First-principles data

Task: estimate the r²SCAN+rVV10 result for Rb₄OTe [Cmcm].
Answer: effective mass of holes in the c direction 4.2 m₀, a-axis hole effective mass 15 m₀ and mh* along b 32 m₀